Computed values

When barytocalcite BaCa(CO3)2 is calculated with diffusion Monte Carlo on cohesion (with LDA's fixed nodes), the cohesive energy by diffusion Monte Carlo is 6.00 eV per atom.